Computed values

r²SCAN+D3(BJ)-ATM run on Al1 Ru4 Ti3 [I4/mmm] finished: volume of the unit cell = 224.2 Å³, number of atoms in the cell = 16, volume per atom = 14.02 Å³
GGA-PBEsol run on Bi2 Na2 O2 S1 Se1 [Cm] (remark: doubtful: it relaxed to a cell whose proportions differ from the given one's by over 8%) finished: volume of the unit cell = 905.3 Å³, number of atoms in the cell = 48, volume per atom = 18.86 Å³
r²SCAN run on La7 Ni16 [I-42m] finished: volume of the unit cell = 759.5 Å³, number of atoms in the cell = 46, volume per atom = 16.51 Å³
HSE run on Mg1 Sc1 Y2 [P4mm] finished: volume of the unit cell (4 atoms) = 115.0 Å³, volume per atom = 28.74 Å³
PET-OMat-S (machine-learned potential) run on MgTi2O4 [Cmcm] finished: volume of the unit cell = 280.4 Å³, number of atoms in the cell = 28, volume per atom = 10.01 Å³
GGA-PBE run on alpha-elemental tin finished: volume of the unit cell = 292.1 Å³, number of atoms in the cell = 8
r²SCAN run on CaEu2TeO6 [R-3] finished: volume of the unit cell (hexagonal axes, Z = 3) = 418.2 Å³
PET-OMat-S (machine-learned potential) run on Ba1 Ca1 Ga1 Ir1 [R3m] finished: volume of the unit cell (hexagonal axes) = 396.0 Å³, number of formula units Z = 3, volume per atom = 33.00 Å³
SevenNet-0 (machine-learned potential) run on 3C-metallic silver finished: volume of the unit cell (4 atoms) = 72.37 Å³
r²SCAN run on O8 P2 Sr1 Ti1 [C2/c] finished: volume of the unit cell = 623.4 Å³, number of formula units Z = 4
r²SCAN run on rhombohedral aluminum trifluoride finished: volume of the unit cell (hexagonal axes) = 259.7 Å³, number of formula units Z = 6
MACE-MPA-0 (machine-learned potential) run on Cu3VSe4 [Imm2] finished: volume of the unit cell (32 atoms) = 712.0 Å³, volume per atom = 22.25 Å³
rev-vdW-DF2 run on α-arsenic finished: volume of the unit cell (hexagonal axes) = 131.9 Å³, number of atoms in the cell = 6
r²SCAN run on Ba1 Ge2 Pt5 [Immm] finished: volume of the unit cell = 294.1 Å³, number of formula units Z = 2
WC run on Ba1 Bi1 F1 Se2 [P4/nmm] finished: volume of the unit cell = 265.5 Å³, number of atoms in the cell = 10
r²SCAN+D4 run on Se1 Te1 Ti1 [P3m1] finished: volume of the unit cell = 153.8 Å³, number of formula units Z = 2, volume per atom = 25.63 Å³